Nb<sub>2</sub>SiB in P6<sub>3</sub>/mmc, #194; PBEsol+DMFT; highest long-lived on-site d-electron moment in the paramagnetic (PM) phase: 0.057 μ_B; highest instantaneous on-site magnetic moment of the d electrons: 1.689 μ_B; mass enhancement factor: 1.071
Bi<sub>2</sub>CaS<sub>4</sub> in R-3m, #166; HSE; calculated E<sub>g</sub>: 1.86 eV
Cd<sub>2</sub>Si<sub>3</sub>Se<sub>7</sub>S in Cm, #8; HISS; HISS-predicted energy gap: 3.06 eV; calculated excess of the smallest direct bandgap over the fundamental bandgap at the HISS level: 0.02 eV
YZrAl2 in Pmmm; r²SCAN; imaginary dielectric function ε<sub>2</sub> (interband only) at 3 eV: 15; imaginary dielectric function ε<sub>2</sub> (interband only) at 5 eV: 7.9
CoNiS<sub>2</sub> in R-3m, #166; GGA-PBEsol; polycrystalline longitudinal elastic wave velocity v<sub>l</sub>: 5.673 km s⁻¹; v<sub>t</sub> (polycrystal): 2.629 km s⁻¹; Debye temperature from elastic wave velocities: 360.5 K
Al<sub>2</sub>CaGe<sub>2</sub>O<sub>8</sub> in P-3, #147; HSE; total magnetic moment per atom: 0.00 μB/atom
MoV<sub>2</sub>O<sub>8</sub> in Cmm2, #35, uniaxial strain ε = +0.75% along [100]; HSE; calculated lowest direct bandgap: 2.529 eV
Co<sub>3</sub>La<sub>8</sub> in R-3, #148; r²SCAN; bulk modulus B: 23.3 GPa
MgB<sub>2</sub>C<sub>2</sub> in Cmce, #64, Sm at the Mg position, site (0, 0.22, 0.49), multiplicity 8, Wyckoff letter f; r2SCAN with HSE06 band edges (remark: 4f levels left out); trap level E<sub>t</sub> − E<sub>v</sub> (+/0): 1.38 eV; trap depth E<sub>c</sub> − E<sub>t</sub> (+/0): 0.51 eV
CoMg<sub>2</sub>N<sub>2</sub> in C2/m, #12; r²SCAN; elastic tensor component C<sub>11</sub>: 163 GPa; elastic tensor component C<sub>12</sub>: 77.4 GPa; elastic tensor component C<sub>13</sub>: 33.5 GPa; elastic tensor component C<sub>22</sub>: 263 GPa; elastic tensor component C<sub>23</sub>: 88.2 GPa; elastic tensor component C<sub>33</sub>: 214 GPa
Tl<sub>2</sub>GeIBr<sub>3</sub> in I4mm, #107; r2SCAN+rVV10; in-plane (ab) electron effective mass: 0.16 mₑ; electron effective mass along c: 7.1 mₑ
WTe<sub>3</sub>O<sub>12</sub> in P2, #3; r²SCAN; max. longitudinal piezo coefficient e: 0.26 C m⁻²; longitudinal d<sub>max</sub>: 3.6 pC/N; largest shear component of the piezoelectric strain tensor: 9.2 pC/N; absolute value of the hydrostatic piezoelectric charge coefficient: 0.1 pC/N; maximum longitudinal piezoelectric voltage coefficient: 41.4 mV m/N; max. thickness-mode k²: 0.8 %
MnHgNa<sub>2</sub>Cl<sub>6</sub> in P2<sub>1</sub>/c, #14; r2SCAN+U; abs(C<sub>Q</sub>) for Mn: 9.71 MHz; maximum manganese nuclear quadrupole resonance (NQR) frequency: 2.63 MHz
Pb<sub>6</sub>S<sub>5</sub> in C2/m, #12; HSE; electronic DOS in a window of about ±0.4 eV centered on the Fermi energy: 0.130 states/eV per atom
InSe<sub>3</sub> in P1, #1; r2SCAN+rVV10; elastic tensor component C<sub>11</sub>: 65.4 GPa; elastic tensor component C<sub>12</sub>: 7.1 GPa; elastic tensor component C<sub>13</sub>: 9.9 GPa; elastic tensor component C<sub>22</sub>: 33.3 GPa; elastic tensor component C<sub>23</sub>: 7.3 GPa; elastic tensor component C<sub>33</sub>: 44.7 GPa
Y<sub>2</sub>S<sub>3</sub>O<sub>12</sub> in Pbcn, #60; r²SCAN; hull distance: 0.0 meV atom⁻¹; E<sub>coh</sub> per atom: 5.33 eV atom⁻¹; density: 2.80 g cm⁻³ [lab value: Y2S3O12 (phase not stated): density = 2.612 g/cm³]
WAmSrNaO<sub>6</sub> in Cm, #8; r2SCAN shifted to the HSE06 gap; refractive index along the b axis at 589 nm: 2.03; n at 589 nm along the indicatrix axis 5° from the crystallographic c axis: 2.04; refractive index at 589 nm nearly parallel to a*: 2.08
Bi<sub>2</sub>InMg<sub>2</sub> in P2<sub>1</sub>/m, #11; r2SCAN+rVV10; reflectance at 450 nm: 60 %; reflectance at 550 nm: 57 %; reflectance at 633 nm: 55 %; reflectance at 650 nm: 55 %
C12H8MnN2Se3Sn in P-1; r²SCAN; Curie–Weiss temperature: -141 K
TaHf<sub>3</sub>C<sub>4</sub> in I4/mmm, #139; HSE (remark: doubtful: it includes the strain energy of another functional's geometry); formation energy: -1.01 eV atom⁻¹
CdAg<sub>2</sub>SiSe<sub>2</sub>S<sub>2</sub> in C2, #5; vdW-DF-cx; cell volume per atom: 23.3 Å^3/atom
SnCdCu<sub>2</sub>Se<sub>3</sub>S in Cm, #8, Ni at the Sn position, under the most favorable growth conditions for the defect; r2SCAN with HSE06 band edges; defect formation enthalpy with the Fermi energy at midgap: 1.10 eV
MnMgTeO<sub>6</sub> in P312, #149; r2SCAN+U; hydrostatic pressure coefficient of the energy gap: 9.0 meV/GPa; calculated band gap volume deformation potential: -1.13 eV; calculated hydrostatic deformation potential of the lowest direct gap (dE/d ln V): -1.73 eV; logarithmic derivative of the magnetic moment with respect to volume: 0.26; bulk modulus B: 126 GPa
AgCaSr<sub>2</sub> in P4mm, #99; MS-B86bl; electronic DOS in a window of about ±0.2 eV centered on the Fermi energy: 0.982 states/eV per atom